Simulation summary

At the GFN1-xTB (tight binding) level, W4S3Se5 [Pm] shows a unit-cell volume (12 atoms) of 216.6 Å³.
At the r2SCAN meta-GGA level, Na6SbAsO6 [#42] shows a unit cell volume (Z = 8) of 1642 Å³.